DFT results

Crystal; Space group; Method; Result; expt.
Hf₂Ni₂Rh₄B (hafnium nickel rhodium boride); I4/mmm, tetragonal; r²SCAN; "shear modulus G 94.5 GPa; E 249 GPa; Poisson's ratio ν 0.32; volumetric mass density 12.3 g cm⁻³; bulk modulus 231 GPa; A_U 0.12"; -
YAlSi (yttrium aluminum silicide); Cmcm, orthorhombic; r²SCAN; "shear modulus G 68.8 GPa; E 166 GPa; Poisson's ratio ν 0.20; volumetric mass density 4.07 g cm⁻³; bulk modulus 93.6 GPa; A_U 0.23"; -
AgSO₄·H₂O; P1̄, triclinic; r²SCAN; "shear modulus G 15.9 GPa; E 41.3 GPa; Poisson's ratio ν 0.30; volumetric mass density 3.65 g cm⁻³; bulk modulus 32.3 GPa; A_U 1.3"; -
CaMgTe₂ (calcium magnesium telluride); I4̄2d, tetragonal; r2SCAN+rVV10; "shear modulus G 6 GPa; E 16 GPa"; -
HfTaSe4; C2/m; r2SCAN+rVV10; "shear modulus G 28.5 GPa; E 69.0 GPa; Poisson's ratio ν 0.21; volumetric mass density 7.96 g cm⁻³; bulk modulus 33.2 GPa; A_U 3.2"; -
LaNi2Zn10; Fmmm; r²SCAN; "shear modulus G 42.0 GPa; E 110 GPa; Poisson's ratio ν 0.31; volumetric mass density 7.72 g cm⁻³; bulk modulus 96.6 GPa; A_U 0.79"; -
intermetallic MoRu₄Ga₃; I4/mmm, tetragonal; r²SCAN; "shear modulus G 107 GPa; E 280 GPa; Poisson's ratio ν 0.31; volumetric mass density 10.7 g cm⁻³; bulk modulus 249 GPa; A_U 0.00"; -
intermetallic BaLa₈Co₄; I4/m, tetragonal; r²SCAN; "shear modulus G 9.9 GPa; E 26.7 GPa; Poisson's ratio ν 0.35; volumetric mass density 5.94 g cm⁻³; bulk modulus 28.7 GPa; A_U 0.79"; -
yttrium iron garnet (Y₃Fe₅O₁₂); -; r2SCAN+U; "shear modulus G 77 GPa; E 199 GPa"; shear modulus = 78 GPa, Young's modulus = 200 GPa (garnet)
intermetallic Mg₅In₃; Fmmm, orthorhombic; r²SCAN; "shear modulus G 21 GPa; E 54 GPa"; -
TlCr₃S₅ (thallium chromium sulfide); C2/m, monoclinic; r²SCAN; "shear modulus G 35.5 GPa; E 88.4 GPa; Poisson's ratio ν 0.24; volumetric mass density 5.00 g cm⁻³; bulk modulus 56.3 GPa; A_U 0.42"; -
Sr2Au4ZnGa3; P-4m2; r²SCAN; "shear modulus G 19.8 GPa; E 54.7 GPa; Poisson's ratio ν 0.38; volumetric mass density 9.63 g cm⁻³; bulk modulus 77.4 GPa; A_U 1.4"; -
Ca₃MgO₄ (calcium magnesium oxide); Pmmm, orthorhombic; r²SCAN; "shear modulus G 86.4 GPa; E 211 GPa; Poisson's ratio ν 0.22; volumetric mass density 3.40 g cm⁻³; bulk modulus 125 GPa; A_U 0.01"; -
Cu₁₆Cd₇CrSn₈Te₁₆S₁₆; Fmm2, orthorhombic; r2SCAN+rVV10; "shear modulus G 20 GPa; E 55 GPa"; -
intermetallic Zr₂Co₂In; P4/mbm, tetragonal; r²SCAN; "shear modulus G 61 GPa; E 157 GPa"; -
intermetallic Sc₆IrAl₃; P2₁/m, monoclinic; r²SCAN; "shear modulus G 44.3 GPa; E 113 GPa; Poisson's ratio ν 0.27; volumetric mass density 4.56 g cm⁻³; bulk modulus 82.7 GPa; A_U 0.67"; -
TiTa3C2; P21/c; r²SCAN; "shear modulus G 127 GPa; E 326 GPa"; -
BiSb3S6; P21/m; r2SCAN+rVV10; "shear modulus G 18 GPa; E 45 GPa"; -
intermetallic TaW; Pm3̄m, cubic; r²SCAN; "shear modulus G 71.9 GPa; E 197 GPa"; -
intermetallic MnPd₂Al₆; I4/mmm, tetragonal; r²SCAN; "shear modulus G 31 GPa; E 85 GPa"; -
Fe₅Ni₆Ge (iron nickel germanide); P4/mmm, tetragonal; r²SCAN; "shear modulus G 74 GPa; E 197 GPa"; -
Pt₂O₂F₃; C2/c, monoclinic; r²SCAN; "shear modulus G 37.0 GPa; E 101 GPa; Poisson's ratio ν 0.36; volumetric mass density 9.66 g cm⁻³; bulk modulus 119 GPa; A_U 1.4"; -
ordered Mg₀.₇₅Hg₀.₂₅O; Cmmm, orthorhombic; r²SCAN; "shear modulus G 63.7 GPa; E 168 GPa; Poisson's ratio ν 0.32; volumetric mass density 6.52 g cm⁻³; bulk modulus 154 GPa; A_U 0.78"; -
ScZr8; P6/mmm; r²SCAN; "shear modulus G 56.1 GPa; E 140 GPa; Poisson's ratio ν 0.25; volumetric mass density 6.19 g cm⁻³; bulk modulus 93.2 GPa; A_U 0.28"; -
intermetallic NbRh₅Zn₄; P4/mmm, tetragonal; r²SCAN; "shear modulus G 53.7 GPa; E 147 GPa; Poisson's ratio ν 0.37; volumetric mass density 10.4 g cm⁻³; bulk modulus 186 GPa; A_U 3.4"; -
intermetallic Pd₂AgZn₉; P4/mmm, tetragonal; r²SCAN; "shear modulus G 31.3 GPa; E 86.5 GPa; Poisson's ratio ν 0.38; volumetric mass density 8.88 g cm⁻³; bulk modulus 120 GPa; A_U 7.1"; -
Dy₂CoGe₂ (dysprosium cobalt germanide); C2/m, monoclinic; r²SCAN; "shear modulus G 60.8 GPa; E 151 GPa; Poisson's ratio ν 0.24; volumetric mass density 8.96 g cm⁻³; bulk modulus 96.4 GPa; A_U 0.11"; -
GdIrGe₂ (gadolinium iridium germanide); Immm, orthorhombic; r²SCAN; "shear modulus G 61 GPa; E 159 GPa"; -
Ba₃Ge₅ (barium germanide); Cmcm, orthorhombic; r²SCAN; "shear modulus G 25.2 GPa; E 62.2 GPa; Poisson's ratio ν 0.23; volumetric mass density 5.51 g cm⁻³; bulk modulus 38.8 GPa; A_U 0.10"; -
RbAuTe₂ (rubidium gold telluride); P4/mbm, tetragonal; r2SCAN+rVV10; "shear modulus G 11 GPa; E 29 GPa"; -
CuCoO₂ delafossite; -; r2SCAN+U+rVV10; "shear modulus G 79 GPa; E 210 GPa"; -
LiTaSiO₅; P2₁/c, monoclinic; r²SCAN; "shear modulus G 66 GPa; E 171 GPa"; -